DFT results

SnP₃O₉ [#149] by r²SCAN => avg. Bader charge (Sn) 2.25 e, avg. Bader charge (P) 3.88 e, avg. Bader charge (O) -1.54 e
Fe₅Co₂ [#139] by r²SCAN => avg. Bader charge (Fe) 0.11 e, avg. Bader charge (Co) -0.26 e
YAuZn₂ [#63] by r²SCAN => avg. Bader charge (Y) 1.72 e, avg. Bader charge (Au) -1.42 e, avg. Bader charge (Zn) -0.15 e
YSc₂As [#63] by r²SCAN => avg. Bader charge (Y) 1.09 e, avg. Bader charge (Sc) 0.63 e, avg. Bader charge (As) -2.35 e